DFT (r2SCAN) predicts that CsNaTiO3 (Cmcm) has an effective mass of electrons along the crystallographic c axis of 1.2 mₑ, an effective electron mass in the a direction of 2.4 mₑ and an electron effective mass along b of 6.1 mₑ.